crystal	symmetry	system	functional	remark	surface energy [J/m²]
LaMg4Cu2	P42/mnm	(1 1 1) slab	r²SCAN	-	1.02
Hf2CSb	R-3m	(11-20) surface, 5.1 Å film	PET-MAD-S 1.6 (machine-learned potential)	-	2.03
BiTeI	P3m1	(01-13) slab	r²SCAN+rVV10	may be polar	0.32
YZr2N3	P4/nmm	(0 0 1) slab	r²SCAN	-	1.04
TaMoCN	Pmm2	(0 0 1) slab	r²SCAN	-	2.50
Y2Co17	P63/mmc	(0001) surface	r²SCAN	-	2.22
Cd2HgSSe2	I-4m2	(1 0 0) slab, t_film = 4.3 Å	r²SCAN	-	0.27
TaCoNi2	Amm2	(011) surface	r²SCAN	-	2.58
ordered KGa0.5Al0.5Sn2	P21	(1 0 0) slab	r²SCAN	-	0.46
BeInAl2SiN5	P1	(1 0 0) slab	r²SCAN	may be polar	1.91
Ba5Sn4O13	P4/mmm	(112) surface	r²SCAN	-	1.66
Sr4Au2N	I4/mmm	(1 0 0) slab, t_film = 7.6 Å	HSE	doubtful: it includes the strain energy of another functional's geometry	0.46
ordered SrMg0.5Hg0.5Sn	P3m1	(01-12) slab	r²SCAN+rVV10	-	0.79
Pt3AlGeSi	P21/c	(20-1) surface	r²SCAN	-	1.46
Ba3Ga4O9	P-1	(0 1 0) slab	r²SCAN	-	0.92
Sc2Fe3Al	P63/mmc	(10-10) slab	r²SCAN	-	1.87